First-principles data

When Sc3AmB4O12 in #5 is calculated with HSE06, the calculated band gap Eg is 3.6 eV. When Ca2TlKBr6 in #146 is calculated with sX-LDA, the calculated band gap Eg is 4.6 eV. When Cs2Ce2USe6 in C2/m is calculated with r2SCAN+rVV10, the calculated band gap Eg is 0.3 eV. We ran HSE06 on Tb4Na5Si4O16F in #82 (remark: 4f levels left out) and found that its calculated band gap Eg is 6.6 eV. We ran HSE06 on LaHfP2 in R-3m (on the lattice of SrHfP2) and found that its calculated band gap Eg is 0.0 eV. When BiSbF8 in #11 is calculated with HSE06, the calculated band gap Eg is 5.2 eV. When TaW3Mo3Al in R3 is calculated with vdW-DF2, the calculated band gap Eg is 0.0 eV. We ran r2SCAN+rVV10 on RhLa6Se3S2 in #12 and found that its calculated band gap Eg is 0.0 eV. When orthorhombic BaSi2O5 (spin polarisation off) is calculated with r²SCAN, the calculated band gap Eg is 5.5 eV. When FeSr4SbO8 in #65 is calculated with HSE06, the calculated band gap Eg is 3.6 eV. We ran HSE06 on DyTiO3Cl in C2/m (remark: 4f levels left out) and found that its calculated band gap Eg is 4.9 eV. We ran HISS on Cu2Ni3 in #166 and found that its calculated band gap Eg is 0.0 eV.